formula & space group & method & cell volume [Å³] & number of atoms in the cell \\
\hline
BaBr2F & C2/c & r²SCAN+rVV10 & 888.3 & 32 \\